When Zn on Tm's site in CsTmZnTe3 (Cmcm) is calculated with r²SCAN+rVV10 with HSE06 band edges (remark: further charges may be stable), the emission FWHM at 300 K for electron capture in charge state 0 is 0.30 eV.
We ran r²SCAN+rVV10 on Ni$_{2}$RhSe$_{6}$ (C2/m, No. 12) and found that its magnetic moment per atom is 0.00 μB per atom.
When amorphous Ta$_{0.69}$Ga$_{0.26}$Bi$_{0.05}$O$_{2.19}$ is calculated with r²SCAN with HSE06's shift (remark: a learned potential made the glass), the calculated band gap energy by the Tauc method is 4.736 eV and the refractive index at 633 nm is 2.055.
When LaBiO2Se (P21/m) (-3% uniaxial strain along [001]) is calculated with PBEsol, the V/N is 20.5 Å3/atom.
We ran r²SCAN on InHfF$_{5}$ (P2$_{1}$/c, No. 14) and found that its E$_{form}$ is -3.44 eV/atom.
We ran r²SCAN on CaNiCuAl (R3m) and found that its optical reflectivity R at 450 nm is 52 %, its optical reflectivity R at 550 nm is 54 %, its optical reflectivity R at 633 nm is 56 % and its optical reflectivity R at 650 nm is 57 %.
When NiHfF$_{6}$ (Fm-3m, No. 225) is calculated with r²SCAN+U shifted to the HSE06 gap, the threshold energy for direct absorption of 10 per micrometer is 7.29 eV, the 589 nm absorption coefficient due to k-conserving transitions is 0.00 per μm and the theoretical maximum power conversion efficiency of a 0.5 μm thick solar cell from direct absorption is 0.0 %.
When Ag$_{5}$Cr$_{2}$F$_{12}$ (C2/m, No. 12) is calculated with r²SCAN+U, the maximum local moment m$_{max}$ is 2.37 μ_B, the magnetization is 0.00 T and the energetic preference for ferromagnetism over the lowest-lying alternative ordering is -5 meV per magnetic atom.